Q: What does LDA give for a two-dimensional structure of SnO$_{2}$ (tin(IV) oxide) [No. 186] (3 layers thick)?
A: The cleaving energy is 0.32 J m-2.

Q: What does MACE-MPA-0+D3(BJ) (machine-learned potential) give for a two-dimensional structure of MoSTe [No. 8] (3 layers thick)?
A: The cleaving energy is 0.53 J m-2.

Task: estimate the LDA result for a two-dimensional structure of VS$_{2}$ (vanadium(IV) sulfide) [No. 166] (1-layer slab).
Answer: cleaving energy 0.39 J m-2

Q: What does LDA give for a two-dimensional structure of SnGeSeTe [No. 6] (2 layers thick) (remark: doubtful)?
A: The cleaving energy is 0.47 J m-2.

Task: estimate the PBE+D3(BJ) result for a two-dimensional structure of CdI$_{2}$ (cadmium diiodide) [No. 160] (2 layers thick).
Answer: cleaving energy 0.22 J m-2

Task: estimate the PBE+D3(BJ) result for a two-dimensional structure of ZrTe$_{2}$ (zirconium(IV) telluride) [No. 164] (2 layers thick).
Answer: cleaving energy 0.59 J m-2

Q: What does PBE+D3(BJ) give for a two-dimensional structure of ordered InTe$_{0.5}$Se$_{0.5}$ [No. 160] (2 layers thick)?
A: The cleaving energy is 0.34 J m-2.

Task: estimate the PET-OMAD-S+D3(BJ) (machine-learned potential) result for a two-dimensional structure of SnPtS$_{3}$Se [No. 6] (2 layers thick).
Answer: cleaving energy 0.71 J m-2